- CuPt-type InGaP2: DFT (PBEsol) volume 22.7 Å³ per atom